Simulation summary

We ran DFT-r2SCAN on tetragonal Ni9LaSi2 [I41/amd] and found that its permittivity at 633 nm (ε1) is -11 and its permittivity at 633 nm (ε2) is 24. When cubic Ga6Pd7Sc4 [Im-3m] is calculated with DFT-r2SCAN, the permittivity at 633 nm (ε1) is -5.1 and the permittivity at 633 nm (ε2) is 13. We ran DFT-r2SCAN on cubic Mn4MoTa [F-43m] and found that its permittivity at 633 nm (ε1) is 3.6 and its permittivity at 633 nm (ε2) is 30. When tetragonal Zn4Ag8Y [I4/mmm] is calculated with DFT-r2SCAN, the permittivity at 633 nm (ε1) is -18 and the permittivity at 633 nm (ε2) is 11. When tetragonal Mn2LaBaO6 [P4/mmm] is calculated with r2SCAN+U, the permittivity at 633 nm (ε1) is 1.1 and the permittivity at 633 nm (ε2) is 3.6. We ran DFT-r2SCAN on orthorhombic Cu5Pd6Ti [Cmmm] and found that its permittivity at 633 nm (ε1) is -7.8 and its permittivity at 633 nm (ε2) is 32. When Ba2InGa4Ge3 [P-4m2] is calculated with DFT-r2SCAN, the permittivity at 633 nm (ε1) is 3.7 and the permittivity at 633 nm (ε2) is 23. When AgAuSnSe4 [Imma] is calculated with r2SCAN+rVV10, the permittivity at 633 nm (ε1) is 4.1 and the permittivity at 633 nm (ε2) is 7.4.